First-principles data

[optB88-vdW] Ca2I3Br (P-3m1): unit cell volume = 210.9 Å³, number of formula units Z = 1, volume per atom = 35.16 Å³
[GFN1-xTB (tight binding)] hexagonal GeSi3 (P-6m2): conventional cell volume = 180.5 Å³, number of atoms in the cell = 8, volume per atom = 22.57 Å³
[PBEsol+D3] cubic LiInSi (F-43m): unit cell volume = 236.7 Å³, number of formula units Z = 4, volume per atom = 19.73 Å³
[r2SCAN+D3(BJ)] monoclinic Hf2TaTe6 (C2/m): unit cell volume (18 atoms) = 539.4 Å³, volume per atom = 29.97 Å³
[r2SCAN+D3(BJ)] hexagonal SnTe2 (P63mc) (remark: doubtful): unit cell volume (6 atoms) = 190.1 Å³, volume per atom = 31.69 Å³
[r2SCAN+rVV10] hexagonal AlSbCl6 (P63): unit cell volume (16 atoms) = 453.0 Å³
[r2SCAN] rhombohedral Ba3Pd8Pt (R-3m): unit cell volume (hexagonal axes) = 732.6 Å³, number of atoms in the cell = 36, volume per atom = 20.35 Å³
[PBE] In4As3P (P-43m): unit cell volume = 230.7 Å³, number of formula units Z = 1, volume per atom = 28.83 Å³
[r2SCAN+rVV10] orthorhombic RuSnSi2As5 (Cmce): volume of the unit cell (Z = 8) = 1470 Å³
[r2SCAN+rVV10] tetragonal CsLaF4 (P4mm): unit-cell volume = 108.5 Å³, number of formula units Z = 1
[r2SCAN] orthorhombic HfTiIr (Imma): volume of the conventional unit cell = 206.0 Å³, number of formula units Z = 4
[r2SCAN] monoclinic Zn2CdHgTe3Se (Cm): volume of the conventional unit cell = 484.0 Å³, number of formula units Z = 2